K3LiI4 (Pm-3m); PET-OMAD-S (machine-learned potential) (remark: doubtful: the cell and its end members may not have kept one structure); mixing energy relative to KI and LiI in the Fm-3m structure 63.26 meV per atom